* HfZrVS6 (space group Cm): HSE06+D3(BJ) largest spin moment on one atom 1.077 μB
* Pd₄InSb₁₂ (space group No. 204): r²SCAN+rVV10 volume 25 Å³ per atom
* NbMnRuRh (space group No. 216): r²SCAN electrons per atom (filled shells, Nb 4d) 4.1, band centre from the Fermi level (filled shells, Nb 4d) -3.37 eV, electrons per atom (filled shells, Mn 3d) 5.5, band centre from the Fermi level (filled shells, Mn 3d) -3.09 eV, electrons per atom (filled shells, Ru 4d) 7.4, band centre from the Fermi level (filled shells, Ru 4d) -2.80 eV
* Zr₂Ir (space group No. 139): GGA-PBEsol lowest optical phonon at the zone centre (negative if imaginary) 124.7 cm⁻¹, resistivity from phonons at 300 K (in the basal plane) 33.04 μΩ cm, resistivity from phonons at 300 K (along c) 32.15 μΩ cm, electrons' mean free path at 300 K 4.637 nm